r²SCAN predicts that AlFeMn2 (P4mm) has a ρ_calc of 6.01 g cm⁻³, a cohesive energy per atom of 3.82 eV atom⁻¹ and a Fermi-level density of states of 0.49 per eV per atom.
HSE06 predicts that Zn7MgO8 (P3m1) has a calculated largest eigenvalue gap in the neighborhood of the Fermi level of 2.703 eV and a calculated E_gap (HOMO-LUMO) of 2.703 eV.
GGA-PBEsol predicts that Ga2Pt2Ca (I4/mmm) has an enthalpy of formation of -0.81 eV atom⁻¹.
r2SCAN+rVV10 predicts that TiCu2SrSe4 (Ama2) (remark: doubtful: it includes the strain energy of another functional's geometry) has an enthalpy of formation of -1.09 eV atom⁻¹.
PBEsol, from the optical spectrum predicts that Sr3Au4 (R-3) (wavelength: 633, thickness: 10) has an ω_p,intra of 3.28 eV.
GGA-PBEsol predicts that Al2InAs3 (P3m1) has a lowest optical phonon frequency at Γ (imaginary shown as negative) of 46.59 cm⁻¹, an average κ_L at room temperature of 21.03 W m⁻¹ K⁻¹, a κ_lat ⊥ c at room temperature of 24.91 W m⁻¹ K⁻¹, a c-axis κ_lat at room temperature of 13.27 W m⁻¹ K⁻¹ and an isotropic average of the lattice thermal conductivity tensor at room temperature in the absence of isotopic disorder of 21.05 W m⁻¹ K⁻¹.
r²SCAN predicts that Ni2Na2O4I (P2/m) (remark: the magnetic order is undecided) has a magnetization M of 0.11 μ_B/atom.
revPBE gives B3NP2 (Imm2) a calculated minimum direct energy gap of 1.081 eV.
PET-OMat-S (machine-learned potential) predicts that Re3Ta2 (R-3m) has a lowest optical phonon frequency at Γ (imaginary shown as negative) of 131.0 cm⁻¹.
r2SCAN+rVV10 predicts that Bi6Li5 (Immm) has a ρ_calc of 7.83 g cm⁻³, a formation energy ΔE_cp relative to the most competing phases of 37 meV per atom, a cohesive energy per atom of 2.47 eV atom⁻¹ and a Fermi-level density of states of 0.37 per eV per atom.
HSE06 predicts that CuLiS (Fddd) has a magnetization M of 0.00 μ_B/atom.
Experimentally, PdK2P2 (Cmcm) has a density of 3.142 g/cm³ (K2PdAs2 type, X-ray). r2SCAN+rVV10 gives PdK2P2 (Cmcm) a ρ_calc of 3.19 g cm⁻³, a formation energy ΔE_cp relative to the most competing phases of -64 meV per atom and a cohesive energy per atom of 3.30 eV atom⁻¹.